Task: estimate the DFT (r2SCAN) result for orthorhombic perovskite TcSrO3 [Pnma] (for T = 600 K).
Answer: cubic forces at classical thermal displacements percent of harmonic 21, four phonon percent of heat carrying phonons scattering 18 and tunnelling percent of conductivity 23

Q: What does r²SCAN with HSE06 band edges give for Ba on Hf's site in Ba4Hf3O10 [I4/mmm] (site 4e at 0 0 0.14) (remark: further charges may be stable)?
A: The zero phonon line (electron capture at charge 0) is 3.22 eV and the classical barrier to nonradiative capture (electron capture at charge 0) is 0.00 eV.